First-principles data

We ran DD-r²SCANH with spin-orbit coupling on NaMgSb (P4/nmm) and found that its calculated bandgap is 1.80 eV. We ran DFT-r2SCAN on tetragonal Y5Ge2B8 (No. 127) and found that its unscreened Drude plasma frequency ħω_p is 2.70 eV, its minimum Drude plasma frequency over polarization directions is 2.43 eV, its lowest bulk plasmon energy is 17.27 eV, its solar absorptance of an opaque sample is 53 %, its daylight transmittance of a 10 nm film is 32 % and its width of the photon-energy range with hyperbolic dispersion is 0.00 eV. We ran DFT-r2SCAN on Sn3Si3Ge2 (Cm) and found that its avg. distance from Si to its 4 NNs is 2.561 Å and its avg. distance from Sn to its 4 NNs is 2.598 Å. When rhombohedral Mn3Ru4Ir9 (No. 166) is calculated with DFT-r2SCAN, the compression modulus is 293 GPa. We ran r²SCAN+rVV10 with HSE06 band edges on P vacancy in Sr2ZnBiP (P21/m) (in the growth that favours it most) (remark: further charges may be stable) and found that its energy of formation for net charge +2 with the electron chemical potential at the VBM is 1.45 eV, its energy of formation for net charge +1 with the electron chemical potential at the VBM is 0.90 eV and its energy of formation for net charge 0 with the electron chemical potential at the VBM is 1.72 eV. We ran HSE03 on trigonal Ru3RhPt2 (No. 156) and found that its mean density of states in a window of roughly ±0.2 eV centred on EF is 0.856 states/eV per atom. We ran r²SCAN+rVV10 on the AuSn (10-10)/orthorhombic BaTiO3 (100) interface (remark: this method failed a lab check: work of separation) and found that its interface separation energy is 0.76 J m-2. We ran r²SCAN+U on monoclinic BaMnF5 (No. 15) and found that its shortest Mn–F distance is 1.83 Å and its shortest Ba–F distance is 2.69 Å. When rhombohedral Zr4CN3 (No. 166) is calculated with DFT-r2SCAN, the single-crystal elastic constant C11 is 467 GPa, the single-crystal elastic constant C12 is 141 GPa, the single-crystal elastic constant C13 is 155 GPa, the single-crystal elastic constant C33 is 445 GPa, the single-crystal elastic constant C44 is 183 GPa and the single-crystal elastic constant C14 is -26.3 GPa. We ran DFT-r2SCAN on orthorhombic CaAlB14 (No. 74) and found that its ρλ product along the least favorable axis is 58.6 ×10⁻¹⁶ Ω m². We ran DFT-HSE06 on a pair made of substitutional Si on the As site and substitutional Cu on the Ga site in GaAs (remark: Cu_Ga–Si_As can rearrange into a lower defect) and found that its net spin moment at charge -1 is 0 μB, its net spin moment at charge -2 is 1 μB and its net spin moment at charge -3 is 0 μB. When triclinic MgV4O10 (No. 2) (at 300 K) is calculated with r²SCAN+U, the a-axis lattice thermal conductivity of a single 100 nm grain is 4.8 W m⁻¹ K⁻¹, the κL along b in a single 100 nm grain is 6.2 W m⁻¹ K⁻¹ and the lattice thermal conductivity along the c axis within a single 100 nm grain is 5.7 W m⁻¹ K⁻¹. We ran r²SCAN+rVV10 on KCaSmBr6 (P-31c) (remark: 4f levels left out) and found that its E above hull is 27 meV per atom and its volumetric mass density is 3.64 g/cc. We ran r²SCAN with HSE06 band edges on antisite Sn on the Ca sublattice in rhombohedral CaSnO3 (No. 148) (remark: further charges may be stable) and found that its spectral width of the emission at T = 300 K (h⁺ capture, initial q = 0) is 0.60 eV. We ran DFT-r2SCAN on a substitutionally disordered alloy of Zn0.867Pb0.133S (No. 216) and found that its enthalpy of formation is -0.86 eV atom⁻¹. When monoclinic C11H15FN2O5 (No. 5) is calculated with r²SCAN+rVV10, the average electron effective mass is 12.00 mₑ. When Cl on O's site in Zn2Ti3O8 (P4332) (site 24e at 0.11 0.14 0.39, in the growth that favours it most) is calculated with r²SCAN with HSE06 band edges (remark: further charges may be stable), the energy of formation for net charge +1 with the electron chemical potential at the VBM is -2.16 eV and the energy of formation for net charge 0 with the electron chemical potential at the VBM is 1.76 eV. When substitutional N on the O site in a-Sn0.3333O0.6667 (mean over sites) is calculated with DFT-HSE06 (remark: this method failed its lab check; a learned potential made the glass), the effective correlation energy U for charge state 0 is -0.23 eV. We ran DFT-r2SCAN on trigonal BaGa(PO4)2 (No. 147) and found that its mean atomic volume is 13.2 Å^3/atom. When tetragonal Y5Ni2Ga (No. 140) is calculated with DFT-r2SCAN, the Y 4d orbital occupancy per atom is 2.1, the band center ε_4d − EF of occupied Y states is -1.60 eV, the Ni 3d orbital occupancy per atom is 8.9, the band center ε_3d − EF of occupied Ni states is -1.95 eV, the Ga 4s orbital occupancy per atom is 1.2 and the band center ε_4s − EF of occupied Ga states is -6.18 eV. When orthorhombic CePt (No. 63) is calculated with DFT-r2SCAN (remark: One compound that might be among its lowest competing phases, Ce5Pt4 (structure by analogy, space group Pnma, with 36 atoms in its primitive cell), went uncalculated, so the energy above the hull may be too low), the E above hull is 0.0 meV per atom. We ran DFT-r2SCAN on orthorhombic TbAsS (No. 62) and found that its main component Vzz of the EFG tensor at As is -30.2 ×10²¹ V/m², its (Vxx − Vyy)/Vzz at the As site is 0.21, its absolute value of the nuclear quadrupole coupling constant of arsenic is 227 MHz, its highest As NQR frequency is 114 MHz, its main component Vzz of the EFG tensor at S is -2.58 ×10²¹ V/m² and its (Vxx − Vyy)/Vzz at the S site is 0.18. We ran DFT-HSE06 on orthorhombic Ga3AlP3Sb (No. 38) and found that its lowest Γ-point phonon frequency excluding acoustic modes (imaginary reported as negative) is 58.29 cm^-1. We ran r²SCAN shifted to the HSE06 gap on rhombohedral Li8USe6 (No. 148) and found that its lowest photon energy with direct absorption coefficient α_dir ≥ 1 μm⁻¹ is 2.88 eV, its calculated optical absorption onset relative to Eg is 0.16 eV, its lowest photon energy with direct absorption coefficient α_dir ≥ 10 μm⁻¹ is 3.99 eV, its α_dir(589 nm) is 0.00 per μm and its theoretical maximum power conversion efficiency of a 0.5 μm thick solar cell from direct absorption is 2.4 %.